formula & symmetry & system & functional & metastable (-2/-3) triple acceptor level above the valence band [eV] \\
\hline
monoclinic ZrO2 & P21/c & Sr on Zr's site next to Y on Zr's site & DFT-r2SCAN & 0.56 \\